Computed values

| crystal | method | remark | W_sep [J/m2] |
|---|---|---|---|
| BaMoO3(100)/SrHfO3(010) stack | r2SCAN+rVV10 | this method failed a lab check: work of separation | 3.04 |